Computed values

With r²SCAN+rVV10, we obtain for trigonal AgLu$_{2}$LiO$_{4}$ (P$\bar{3}$m1, no. 164) a volume of the unit cell (Z = 1) of 107.4 Å³ and a volume per atom of 13.42 Å³.

Calculations on orthorhombic HfMnKS$_{3}$ (Cmcm, no. 63) with r2SCAN yield a volume of the unit cell of 531.4 Å³, a number of atoms in the cell of 24 and a volume per atom of 22.14 Å³.